DFT results

[r2SCAN with spin-orbit coupling, self-consistent] Fe3 Ir1 Y2 [R-3m, no. 166]: magnetic anisotropy constant K (r²SCAN, self-consistent) = -1.04 MJ/m³, MCA energy per magnetic atom calculated self-consistently with r²SCAN = -0.222 meV